Calculated properties

We ran r²SCAN+U on NaYbCu₂F₈ (I422, no. 97) and found that its Yb magnetic moment is -0.96 μ_B, its Cu magnetic moment is 0.80 μ_B and its F magnetic moment is 0.04 μ_B.
We ran r²SCAN on NpCr₂Si₂C (P4/mmm, no. 123) and found that its Np magnetic moment is 3.34 μ_B, its Cr magnetic moment is 1.57 μ_B, its Si magnetic moment is -0.10 μ_B and its C magnetic moment is -0.23 μ_B.
When Y₃Co₂Ni (P4/mmm, no. 123) is calculated with r²SCAN, the Co magnetic moment is 1.39 μ_B and the Ni magnetic moment is 0.13 μ_B.
We ran r²SCAN on Ti₂Ni₉Ir (C2/m, no. 12) and found that its Ti magnetic moment is -0.14 μ_B and its Ir magnetic moment is 0.17 μ_B.
When Sc6AlBi2 (P-62m) is calculated with r²SCAN, the Al magnetic moment is -0.08 μ_B.
When BaBiTeO6 (P312) is calculated with r²SCAN, the Bi magnetic moment is 0.12 μ_B and the O magnetic moment is 0.11 μ_B.
We ran r²SCAN on FeNi₁₂Cu₃ (P4/mmm, no. 123) and found that its Fe magnetic moment is 3.13 μ_B.
When Na3Ca3OsO8 (R-3m) is calculated with r²SCAN, the Os magnetic moment is 0.44 μ_B.
We ran r²SCAN+rVV10 on Na₃Ce₃PaS₈ (R3̄m, no. 166) and found that its Ce magnetic moment is 1.00 μ_B and its Pa magnetic moment is 0.86 μ_B.
We ran r²SCAN+rVV10 on Rb₂IrBr₄F₂ (I4/mmm, no. 139) and found that its Ir magnetic moment is 0.49 μ_B and its F magnetic moment is 0.08 μ_B.
We ran r²SCAN+U on Ba₂WF₈ (C2/m, no. 12) and found that its W magnetic moment is 0.91 μ_B.
We ran r²SCAN on RbFeU₂S₄ (Cmcm, no. 63) and found that its Fe magnetic moment is -2.70 μ_B and its U magnetic moment is 2.46 μ_B.
When TiFeZn₄ (F4̄3m, no. 216) is calculated with r²SCAN, the Ti magnetic moment is -1.37 μ_B, the Fe magnetic moment is 2.82 μ_B and the Zn magnetic moment is -0.05 μ_B.
We ran r²SCAN on BaSr₂PtO₆ (P2₁/c, no. 14) and found that its Pt magnetic moment is 0.63 μ_B.
When MnFe₂CuN (P4/mmm, no. 123) is calculated with r²SCAN, the Mn magnetic moment is 3.14 μ_B, the Fe magnetic moment is 2.50 μ_B and the Cu magnetic moment is 0.08 μ_B.
When In₃PuBr₆ (P2₁/c, no. 14) is calculated with r²SCAN+U, the Pu magnetic moment is 4.81 μ_B.
We ran r²SCAN+U on Na2NiVF7 (Imma) and found that its Ni magnetic moment is 1.74 μ_B and its V magnetic moment is -1.53 μ_B.